Computed values

Calculations on Mn5OsIrGa [Pmm2, No. 25] with r2SCAN with spin-orbit coupling in second variation yield a r2SCAN m_orb at the site with the largest local moment of 0.029 μ_B.

Calculations on LaPt2GaSi(113) surface [P4/nmm, No. 129] with DFT (r2SCAN) yield a surface formation energy of 1.30 J/m2.

Calculations on Sr2CrO4Cl [Pbcm, No. 57] with r2SCAN+U yield a nearest-neighbour bond length d(Cr–O) of 1.70 Å, a nearest-neighbour bond length d(Sr–O) of 2.55 Å and a nearest-neighbour bond length d(Sr–Cl) of 2.96 Å.

With SCAN, we obtain for MgLaNi2Bi2 [P-3m1, No. 164] an enthalpy of formation of -0.44 eV per atom.